Within r2SCAN+rVV10, BaZn (P6_3/mmc) is found to have a second-order elastic constant C11 of 31.8 GPa, a second-order elastic constant C12 of 16.9 GPa, a second-order elastic constant C13 of 8.2 GPa, a second-order elastic constant C33 of 12.1 GPa and a second-order elastic constant C44 of 3.4 GPa.
Within r²SCAN, MoIr5 (P-62m) is found to have a second-order elastic constant C11 of 641 GPa, a second-order elastic constant C12 of 223 GPa, a second-order elastic constant C13 of 219 GPa, a second-order elastic constant C33 of 700 GPa and a second-order elastic constant C44 of 133 GPa.
Sr3Mg4Pd4 (Immm) was studied in r²SCAN, where its second-order elastic constant C44 equals 20.7 GPa, its second-order elastic constant C55 equals 24.8 GPa and its second-order elastic constant C66 equals 32.8 GPa.
Rb2Mn2C12O12·2H2O (P21/c) was studied in r2SCAN+rVV10, where its second-order elastic constant C44 equals 12.3 GPa, its second-order elastic constant C55 equals 21.4 GPa, its second-order elastic constant C66 equals 19.5 GPa, its second-order elastic constant C15 equals -1.9 GPa, its second-order elastic constant C25 equals 0.9 GPa and its second-order elastic constant C35 equals 5.3 GPa.
Within r²SCAN, ordered Nb2In0.5Ga0.5C (P-6m2) is found to have a second-order elastic constant C11 of 311 GPa, a second-order elastic constant C12 of 84.5 GPa, a second-order elastic constant C13 of 130 GPa, a second-order elastic constant C33 of 287 GPa and a second-order elastic constant C44 of 123 GPa.
Within r²SCAN, Ba2PdPtIn4 (Amm2) is found to have a second-order elastic constant C11 of 87.3 GPa, a second-order elastic constant C12 of 50.6 GPa, a second-order elastic constant C13 of 28.4 GPa, a second-order elastic constant C22 of 95.8 GPa, a second-order elastic constant C23 of 37.8 GPa and a second-order elastic constant C33 of 49.2 GPa.
Dy5Ru19P12 (P-62m) was studied in r²SCAN, where its second-order elastic constant C11 equals 346 GPa, its second-order elastic constant C12 equals 198 GPa, its second-order elastic constant C13 equals 155 GPa, its second-order elastic constant C33 equals 324 GPa and its second-order elastic constant C44 equals 123 GPa.
Within r²SCAN, NbNi4Au (F-43m) is found to have a second-order elastic constant C11 of 347 GPa, a second-order elastic constant C12 of 172 GPa and a second-order elastic constant C44 of 115 GPa.
ScNbB4 (P6/mmm) was studied in r²SCAN, where its second-order elastic constant C11 equals 616 GPa, its second-order elastic constant C12 equals 51.9 GPa, its second-order elastic constant C13 equals 110 GPa, its second-order elastic constant C33 equals 431 GPa and its second-order elastic constant C44 equals 247 GPa.
Within r²SCAN, Hf6CoAl2 (P-62m) is found to have a second-order elastic constant C11 of 214 GPa, a second-order elastic constant C12 of 87.7 GPa, a second-order elastic constant C13 of 75.8 GPa, a second-order elastic constant C33 of 207 GPa and a second-order elastic constant C44 of 78.3 GPa.
CoAuF5 (C2/c) was studied in r2SCAN+U (remark: elastically unstable), where its second-order elastic constant C46 equals -4.2 GPa.
LaSc5Sb6 (C2/m) was studied in r2SCAN+rVV10, where its second-order elastic constant C11 equals 116 GPa, its second-order elastic constant C12 equals 37.3 GPa, its second-order elastic constant C13 equals 50.5 GPa, its second-order elastic constant C22 equals 118 GPa, its second-order elastic constant C23 equals 51.2 GPa and its second-order elastic constant C33 equals 104 GPa.
CoMn2Se4 (C2/m) was studied in r²SCAN, where its second-order elastic constant C11 equals 112 GPa, its second-order elastic constant C12 equals 52.1 GPa, its second-order elastic constant C13 equals 50.1 GPa, its second-order elastic constant C22 equals 121 GPa, its second-order elastic constant C23 equals 52.0 GPa and its second-order elastic constant C33 equals 118 GPa.
Within r2SCAN+rVV10, C13H16O (Cc) is found to have a second-order elastic constant C44 of 11.2 GPa, a second-order elastic constant C55 of 7.0 GPa, a second-order elastic constant C66 of 5.2 GPa, a second-order elastic constant C15 of 2.0 GPa, a second-order elastic constant C25 of 0.3 GPa and a second-order elastic constant C35 of 0.5 GPa.
Within r2SCAN+U, VMoO2 (Pc) is found to have a second-order elastic constant C11 of 394 GPa, a second-order elastic constant C12 of 114 GPa, a second-order elastic constant C13 of 123 GPa, a second-order elastic constant C22 of 197 GPa, a second-order elastic constant C23 of 79.2 GPa and a second-order elastic constant C33 of 238 GPa.
Within r²SCAN, K2U3O8(TeO3)2 (P-1) is found to have a second-order elastic constant C11 of 48.0 GPa, a second-order elastic constant C12 of 21.9 GPa, a second-order elastic constant C13 of 25.0 GPa, a second-order elastic constant C22 of 130 GPa, a second-order elastic constant C23 of 22.6 GPa and a second-order elastic constant C33 of 51.8 GPa.